Simulation summary

compound & symmetry & case & experiment & method & remark & result \\
\hline
TiRh3In2 & P4/mmm & - & - & r2SCAN & - & cell volume per atom 16 Å³/atom \\
PtSi$_{2}$As$_{4}$ & R$\bar{3}$m & - & - & r2SCAN+rVV10 & - & cell volume per atom 22 Å³/atom \\
Cr$_{2}$MoO$_{8}$ & Cm & - & - & r2SCAN+U+rVV10 & - & modulus of rigidity (G) 36.1 GPa; Young's modulus 91.8 GPa; Poisson ratio (ν) 0.27; D$_{calc}$ 3.76 g/cc; bulk modulus under hydrostatic loading 38.1 GPa; universal elastic anisotropy (A$_{U}$) 4.5 \\
K$_{2}$NbBr$_{4}$I$_{2}$ & I4/mmm & - & - & PBEsol & - & D(E) averaged from about 0.2 eV below to about 0.2 eV above E$_{F}$ 0.918 states/eV per atom \\
CaAu$_{2}$AgZn$_{2}$ & P$\bar{3}$m1 & - & - & MACE-MPA-0 (machine-learned potential) & - & formation energy per atom -0.4 eV per atom \\
SrGe$_{2}$I$_{6}$ & C2/m & +2% biaxial strain in (001), no Poisson relaxation & - & HSE06 & - & calculated E$_{g}$ 2.9 eV \\
ZnSiSb$_{2}$ & I$\bar{4}$2d & Sb$_{Si}$ center, under the most favorable growth conditions for the defect & - & r2SCAN+rVV10 with HSE06 band edges & further charges may be stable & energy of formation for net charge +1 with the electron chemical potential at the VBM 0.21 eV; energy of formation for net charge 0 with the electron chemical potential at the VBM 0.97 eV \\
YZrSbO$_{6}$ & P312 & - & - & HSE06 & - & cell volume per atom 13 Å³/atom \\
C$_{11}$H$_{16}$O$_{2}$ & P2$_{1}$ & - & - & r2SCAN+rVV10 & - & m$_{e}$* 9.60 m_0 \\
Rb$_{6}$BrCl$_{5}$ & C2/m & - & - & r2SCAN+rVV10 & - & hole mass along an axis tilted 13° from [10$\bar{1}$] 8.5 m_0; hole mass along an axis tilted 13° from [101] 15 m_0; effective hole mass parallel to b 16 m_0 \\
LiAuF$_{2}$ & R$\bar{3}$m & - & - & mBEEF & - & formation energy per atom -2.0 eV per atom \\
amorphous Ga70Zn30 oxide & - & - & - & r2SCAN & a learned potential made the glass & zero-frequency dielectric constant 11.820 \\
Sn$_{5}$O$_{2}$(PO$_{4}$)$_{2}$ & P$\bar{1}$ & temp. 300 K & - & r2SCAN & - & lattice thermal conductivity κ$_{L}$ 0.67 W/(m·K); κ$_{lat}$ without phonon-isotope scattering 0.67 W/(m·K); lattice thermal conductivity of a polycrystal with 100 nm grains 0.61 W/(m·K); phonon thermal diffusivity D$_{ph}$ 0.38 mm²/s; heat capacity at constant volume (C$_{v}$) 1.75 MJ/(m³ K); heat-capacity-weighted anharmonic linewidth-to-frequency ratio in percent 4.5 \\
Y$_{2}$PtAu & P4/mmm & - & - & PBEsol & - & single-crystal elastic constant C44 38.20 GPa; free-carrier plasma energy averaged over all directions 6.123 eV; Drude ħω_p (ab-plane component) 6.216 eV; ω$_{p}$ ∥ c 5.931 eV; ρ × λ (directional average) 8.934 10⁻¹⁶ Ω m²; ρ$_{0λ}$ within the basal plane 8.632 10⁻¹⁶ Ω m² \\
Ag$_{3}$OF & C2/m & - & - & r2SCAN & - & imaginary part of the dielectric constant due to interband transitions at 3 eV 5.8; imaginary part of the dielectric constant due to interband transitions at 5 eV 4.3 \\
CdGa$_{2}$GeAs$_{4}$ & P222$_{1}$ & - & - & Boltzmann equation in r2SCAN+rVV10 & - & ratio of maximum to minimum directional lattice thermal conductivity at 300 K from the Boltzmann transport equation with the r2SCAN functional 1.18; r2SCAN BTE phonon thermal conductivity κ$_{ph}$ in the direction of poorest heat conduction at 300 K 8.50 W/(m·K); average frequency-normalised phonon linewidth at 300 K (Boltzmann transport, r2SCAN) 0.85 %; average lattice thermal conductivity at 300 K (r2SCAN+rVV10) 9.1 W/(m·K) \\
V$_{2}$NiAl & P4/mmm & - & - & r2SCAN & - & imaginary part of the dielectric constant due to interband transitions at 3 eV 19; imaginary part of the dielectric constant due to interband transitions at 5 eV 9.3 \\
LaNi$_{2}$ & P6/mmm & - & - & r2SCAN & - & average interband contribution to Im(ε) in the 800–2500 nm range 35 \\
AgPdZr$_{2}$F$_{11}$ & C2/m & - & - & r2SCAN & - & energy offset ΔE to the next same-spin valence band 0.00 eV \\
Sr$_{2}$TeF$_{2}$ & I4/mmm & Sr$_{i}$ center, under the most favorable growth conditions for the defect & - & r2SCAN with HSE06 band edges & further charges may be stable & energy of formation for net charge +1 with the electron chemical potential at the VBM 3.10 eV; energy of formation for net charge 0 with the electron chemical potential at the VBM 6.00 eV \\
Ge3SSeTe & #8 & - & - & PET-OMat-S (machine-learned potential) & - & cell volume per atom 25 Å³/atom \\
Ti$_{2}$SiGe$_{3}$ & C2 & - & - & PBEsol & - & cell volume per atom 15 Å³/atom \\
hexagonal La$_{2}$O$_{3}$ & P$\bar{3}$m1 & shear strain of +1.2% between the [0001] and [11$\bar{2}$0] directions & unstrained La2O3 (P-3m1): refractive index = 2.03 (at 589 nm, only one index listed) & G0W0+BSE & doubtful & E$_{b}$ (lowest direct exciton) 0.531 eV; index of refraction at 589 nm (excitons included) 2.174 \\
CoHf$_{2}$Se$_{6}$ & P$\bar{3}$m1 & - & - & r2SCAN+rVV10 & - & D$_{calc}$ 7.15 g/cc; ΔE vs. competing phases 43 meV per atom; E$_{coh}$ per atom 4.95 eV per atom; density of states at the Fermi level 0.08 per eV per atom \\
4H-SiC & P63mc & vanadium (V, which isn't a vacancy) on Si's site next to interstitial H & - & HSE06 & - & E$_{b}$ ((V$_{Si}$-H$_{i}$)[+2] from V$_{Si}$[+1] + H$_{i}$[+1], isolated defects minus complex) 0.48 eV; E$_{b}$ ((V$_{Si}$-H$_{i}$)[+1] from V$_{Si}$[0] + H$_{i}$[+1], isolated defects minus complex) 0.89 eV; E$_{b}$ ((V$_{Si}$-H$_{i}$)[0] from V$_{Si}$[-1] + H$_{i}$[+1], isolated defects minus complex) 1.61 eV; E$_{b}$ ((V$_{Si}$-H$_{i}$)[-1] from V$_{Si}$[0] + H$_{i}$[-1], isolated defects minus complex) 0.90 eV; E$_{b}$ ((V$_{Si}$-H$_{i}$)[-2] from V$_{Si}$[-1] + H$_{i}$[-1], isolated defects minus complex) 0.35 eV \\
K$_{3}$SiTe$_{3}$ & C2/m & - & - & LDA & doubtful: it includes the strain energy of another functional's geometry & formation energy per atom -0.8 eV per atom \\
YSc$_{3}$Rh$_{2}$ & Pmc2$_{1}$ & - & - & r2SCAN & - & Fermi-level density of states 0.93 per eV per atom \\
Nb$_{3}$Sb$_{3}$O$_{13}$ & Cm & - & - & r2SCAN & - & Kurtz–Perry effective second-harmonic generation coefficient d$_{KP}$ 6.17 pm/V; largest nonlinear optical coefficient d with fundamental and second harmonic polarised in the same direction 8.64 pm/V; Miller δ 0.137 pm/V \\
Mg3ZnO4 & P4/mmm & electrons & - & HSE06 with spin–orbit coupling & - & thermoelectric power at 900 K and a carrier density of 1e+18 cm⁻³ -499 μV K⁻¹; thermoelectric power at 900 K and a carrier density of 1e+19 cm⁻³ -303 μV K⁻¹; thermoelectric power at 900 K and a carrier density of 1e+20 cm⁻³ -128 μV K⁻¹ \\
SrMgB$_{2}$O$_{5}$ & P2$_{1}$/c & - & - & r2SCAN & - & frequency of the most intense Raman mode 853 cm⁻¹; % of total integrated Raman intensity in the dominant peak 16; differential Raman cross section per unit volume of the strongest line 11 ×10⁻⁹ per cm per sr; differential Raman cross section per unit volume summed over all lines 69 ×10⁻⁹ per cm per sr; Tr(ε$_{∞}$)/3 2.76 \\
InOBr & Pmmn & temp. 300 K & - & r2SCAN+rVV10 & - & phonon thermal conductivity in the a direction inside one 100 nm grain 5.2 W/(m·K); phonon thermal conductivity in the b direction inside one 100 nm grain 5.0 W/(m·K); lattice thermal conductivity along the c axis within a single 100 nm grain 0.41 W/(m·K) \\
Ag$_{3}$IrF$_{6}$ & P2$_{1}$/c & - & - & r2SCAN shifted to the HSE06 gap with spin–orbit coupling & - & refractive index at 589 nm nearly normal to the ab plane 1.83; n$_{b}$(589 nm) 1.83; n(589 nm) at 9° from the a axis 1.84 \\